Q: What does HSE06 give for Hf2MoIn (space group P4/mmm)?
A: The conventional cell volume (Z = 1) is 80.22 Å³ and the volume per atom is 20.05 Å³.

Q: What does r2SCAN give for Si (silicon)?
A: The conventional cell volume (8 atoms) is 161.8 Å³.

Task: estimate the r2SCAN result for AlTaO4 (aluminum tantalate) (space group #13).
Answer: conventional cell volume (Z = 2) 120.5 Å³

Task: estimate the PBEsol result for Ti3Al7 (space group #12).
Answer: conventional cell volume (Z = 2) 310.8 Å³ and volume per atom 15.54 Å³

Task: estimate the r²SCAN+U result for LiCuV2O6 (space group #2).
Answer: conventional cell volume 226.2 Å³ and number of formula units Z 2

Q: What does AM05 give for NaVS2 (space group #164)?
A: The conventional cell volume (4 atoms) is 70.81 Å³.

Task: estimate the PET-OMAD-S (machine-learned potential) result for HfTi2MoN4 (space group #164).
Answer: conventional cell volume 81.15 Å³ and number of atoms in the cell 8

Task: estimate the PBE+D3(BJ) result for Bi4Sb3AsSe6Te6 (space group Pm).
Answer: conventional cell volume (20 atoms) 584.6 Å³

Q: What does Stillinger-Weber (force field) give for Hg4SSe3 (space group Cm)?
A: The conventional cell volume is 437.5 Å³, the number of formula units Z is 2 and the volume per atom is 27.34 Å³.

Task: estimate the r²SCAN+rVV10 result for BiScO4 (space group #13).
Answer: conventional cell volume (12 atoms) 150.1 Å³ and volume per atom 12.51 Å³

Task: estimate the r2SCAN result for Hg13Se2 (space group #12).
Answer: conventional cell volume 811.8 Å³ and number of atoms in the cell 30

Task: estimate the r2SCAN result for L21 NbRu2Al.
Answer: conventional cell volume (Z = 4) 233.1 Å³

Q: What does r2SCAN give for HgIn2Te4 (space group I-42m)?
A: The conventional cell volume (14 atoms) is 504.4 Å³ and the volume per atom is 36.03 Å³.

Task: estimate the PBEsol result for hexagonal tungsten disilicide.
Answer: conventional cell volume (Z = 3) 119.7 Å³ and volume per atom 13.30 Å³

Q: What does MACE-MPA-0 (machine-learned potential) give for alpha-quartz germanium dioxide (space group #154)?
A: The conventional cell volume (Z = 3) is 129.3 Å³.

Q: What does r2SCAN give for Ce2Ni3OsSi4 (space group #115)?
A: The conventional cell volume (Z = 1) is 156.3 Å³ and the volume per atom is 15.63 Å³.

Q: What does CHGNet 0.3.0 (machine-learned potential) give for Cd3S2Te (space group #164)?
A: The conventional cell volume is 284.0 Å³, the number of atoms in the cell is 12 and the volume per atom is 23.67 Å³.

Task: estimate the PBE result for Au3Ag (space group #59).
Answer: conventional cell volume (8 atoms) 146.6 Å³

Task: estimate the r²SCAN+rVV10 result for Ge2Sn3ZnO6 (space group #99).
Answer: conventional cell volume (12 atoms) 188.1 Å³

Q: What does r²SCAN+rVV10 give for MgIrRuCoC (space group Pmmm)?
A: The conventional cell volume is 60.89 Å³ and the number of formula units Z is 1.

Q: What does PBE give for rhombohedral Bi (space group R-3m)?
A: The conventional cell volume (hexagonal axes, 6 atoms) is 221.0 Å³.

Task: estimate the r2SCAN result for YPd6Sb (space group #123).
Answer: conventional cell volume (Z = 1) 133.6 Å³ and volume per atom 16.70 Å³

Task: estimate the r2SCAN result for Zr2MnSi2 (space group C2/m).
Answer: conventional cell volume 324.9 Å³ and number of atoms in the cell 20

Task: estimate the PET-OMat-S (machine-learned potential) result for RbCrI3 (space group #12).
Answer: conventional cell volume 809.2 Å³ and number of atoms in the cell 20

Q: What does PBEsol give for Co8Al3C (space group P422)?
A: The conventional cell volume is 131.2 Å³, the number of formula units Z is 1 and the volume per atom is 10.94 Å³.

Q: What does SevenNet-0 (machine-learned potential) give for Y3Cr5O12 (space group #230)?
A: The conventional cell volume (160 atoms) is 1949 Å³.

Q: What does r2SCAN give for Sm2Zn6Sb7 (space group R-3m)?
A: The conventional cell volume (hexagonal axes, 45 atoms) is 1246 Å³ and the volume per atom is 27.68 Å³.

Q: What does PET-OMat-S (machine-learned potential) give for rock-salt niobium carbide?
A: The conventional cell volume is 91.40 Å³ and the number of formula units Z is 4.

Q: What does r²SCAN+rVV10 give for Cs2AgScCl6 (space group #225)?
A: The conventional cell volume (Z = 4) is 1117 Å³.

Q: What does r2SCAN give for TiBiS2 (space group #187)?
A: The conventional cell volume (Z = 1) is 87.72 Å³.

Q: What does PET-OMat-S (machine-learned potential) give for tetragonal Ba122?
A: The conventional cell volume is 201.3 Å³, the number of formula units Z is 2 and the volume per atom is 20.13 Å³.

Q: What does r²SCAN+rVV10 give for double perovskite K2LiScF6?
A: The conventional cell volume is 523.6 Å³, the number of atoms in the cell is 40 and the volume per atom is 13.09 Å³.